Computed values

Within HSE06+BSE, KSrRhH₆ (potassium strontium rhodium hydride) (F4̄3m) (+3% biaxial strain in the (110) plane, other dimensions held) is found to have a n at 589 nm including e–h interaction of 2.099.

zirconia (ZrO₂) (Pbcn) was studied in HSE06+BSE, where its n at 589 nm including e–h interaction equals 2.265. As measured, ZrO2 (phase not stated) has a refractive index of 2.2 (at 633 nm).

Within HSE06+BSE, aluminum nitride (AlN) (Fm3̄m) is found to have a n at 589 nm including e–h interaction of 2.363. As measured, AlN (phase not stated) has a refractive index of 2.2 (visible light).

SrGaH₅ (strontium gallium hydride) (P2₁) was studied in G0W0+BSE, where its n at 589 nm including e–h interaction equals 2.091.

AlB₂N₃ (Cm) was studied in HSE06+BSE, where its n at 589 nm including e–h interaction equals 2.331.